Formula & Symmetry & Method & ΔH$_{f}$ [eV atom⁻¹] \\
\hline
trigonal In$_{19}$Se$_{18}$ & P$\bar{3}$m1, trigonal & r²SCAN+rVV10 & -0.58 \\